First-principles data

[r2SCAN+rVV10] tetragonal ordered HfSiTe0.5Se0.5 (space group #99): mean atomic volume = 20.2 Å3/atom
[r2SCAN meta-GGA] trigonal Ta2HfSc6C6N3 (space group #162): mean atomic volume = 11.8 Å3/atom